First-principles data

Within GGA-PBEsol, 2H-AlP is found to have a polycrystalline shear wave velocity of 4.329 km/s and an elastic Debye temperature θ_D of 525.2 K. When AlP (F-43m) is measured, the Debye temperature is 687 K (300 K).
Al₈BaSr [Cmmm] was studied in PET-OMAD-S (machine-learned potential), where its polycrystalline shear wave velocity equals 2.483 km/s and its elastic Debye temperature θ_D equals 294.1 K.
Hf₂O₈SiSn [Cmm2] was studied in GGA-PBE, where its polycrystalline shear wave velocity equals 3.816 km/s and its elastic Debye temperature θ_D equals 561.8 K.
Within GGA-PBE, Ge [Cmcm] is found to have a polycrystalline shear wave velocity of 2.699 km/s and an elastic Debye temperature θ_D of 299.8 K. Experiment gives Ge (cubic, Fd-3m) a transverse speed of sound of 3.207 km/s (0 K). Experiment gives Ge (diamond type, Fd-3m) a Debye temperature of 360 K.